Simulation summary

monoclinic Zr$_2$HfCa$_3$N$_6$ [C2/m] was studied in DFT (r2SCAN), where its elastic constant (C44) equals 138 GPa, its elastic constant (C55) equals 149 GPa, its elastic constant (C66) equals 129 GPa, its elastic constant (C15) equals 3.6 GPa, its elastic constant (C25) equals 7.7 GPa and its elastic constant (C35) equals 11.4 GPa.
Within r²SCAN+rVV10, monoclinic AuGe$_2$Se$_2$ [C2/m] (remark: elastically unstable) is found to have an elastic constant (C46) of 2.1 GPa.
triclinic C$_{10}$H$_{14}$MnN$_8$O$_2$ [P$\bar{1}$] was studied in r²SCAN+rVV10, where its elastic constant (C44) equals 4.9 GPa, its elastic constant (C55) equals 12.5 GPa, its elastic constant (C66) equals 6.2 GPa, its elastic constant (C14) equals 3.2 GPa, its elastic constant (C15) equals 0.6 GPa and its elastic constant (C16) equals -3.8 GPa.
Within r²SCAN+U, rhombohedral PtMnF$_6$ [R$\bar{3}$] is found to have an elastic constant (C15) of -3.5 GPa.
Within DFT (r2SCAN), monoclinic AuRb$_2$H$_3$ [C2/c] is found to have an elastic constant (C44) of 4.9 GPa, an elastic constant (C55) of 6.4 GPa, an elastic constant (C66) of 8.3 GPa, an elastic constant (C15) of -0.5 GPa, an elastic constant (C25) of 3.7 GPa and an elastic constant (C35) of 1.2 GPa.
La3Au4Zn4 [Immm] was studied in DFT (r2SCAN), where its elastic constant (C11) equals 86.6 GPa, its elastic constant (C12) equals 62.0 GPa, its elastic constant (C13) equals 65.7 GPa, its elastic constant (C22) equals 135 GPa, its elastic constant (C23) equals 81.9 GPa and its elastic constant (C33) equals 128 GPa.
monoclinic Cs$_2$SiSe$_3$ [C2/m] was studied in r²SCAN+rVV10, where its elastic constant (C11) equals 29.1 GPa, its elastic constant (C12) equals 4.6 GPa, its elastic constant (C13) equals 12.0 GPa, its elastic constant (C22) equals 38.6 GPa, its elastic constant (C23) equals 7.4 GPa and its elastic constant (C33) equals 37.5 GPa.
Within DFT (r2SCAN), tetragonal thorium orthosilicate [I4$_1$/amd] is found to have an elastic constant (C11) of 315 GPa, an elastic constant (C12) of 48.6 GPa, an elastic constant (C13) of 126 GPa, an elastic constant (C33) of 402 GPa, an elastic constant (C44) of 63.8 GPa and an elastic constant (C66) of 15.4 GPa.
Within DFT (r2SCAN), orthorhombic Ti$_3$C$_2$N [Immm] is found to have an elastic constant (C44) of 214 GPa, an elastic constant (C55) of 213 GPa and an elastic constant (C66) of 214 GPa.
Within DFT (r2SCAN), hexagonal Ga$_9$Ir$_2$La [P6/mmm] is found to have an elastic constant (C11) of 154 GPa, an elastic constant (C12) of 125 GPa, an elastic constant (C13) of 61.0 GPa, an elastic constant (C33) of 118 GPa and an elastic constant (C44) of 47.2 GPa.
tetragonal Ga$_4$InAu$_3$La$_2$ [P$\bar{4}$m2] was studied in DFT (r2SCAN), where its elastic constant (C11) equals 153 GPa, its elastic constant (C12) equals 45.7 GPa, its elastic constant (C13) equals 78.7 GPa, its elastic constant (C33) equals 133 GPa, its elastic constant (C44) equals 47.4 GPa and its elastic constant (C66) equals 32.8 GPa.
Within DFT (r2SCAN), tetragonal Pt$_5$Pd$_2$Ta [I4/mmm] is found to have an elastic constant (C11) of 303 GPa, an elastic constant (C12) of 218 GPa, an elastic constant (C13) of 205 GPa, an elastic constant (C33) of 305 GPa, an elastic constant (C44) of 105 GPa and an elastic constant (C66) of 109 GPa.